At the PET-MAD-S 1.6 (machine-learned potential) level, InGaAl2Sb4 (Pm) shows a unit-cell volume (8 atoms) of 245.4 Å³. According to HSE06, intermetallic Y2Ir3Ga (R-3m) has a volume of the unit cell (hexagonal axes, Z = 3) of 319.4 Å³. At the N12 level, V4Mo3 (I4/mmm) shows a unit cell volume (14 atoms) of 195.7 Å³. At the r²SCAN+rVV10 level, zinc telluride (P6_3mc) shows a unit-cell volume (Z = 8) of 449.8 Å³ and a volume per atom of 28.11 Å³.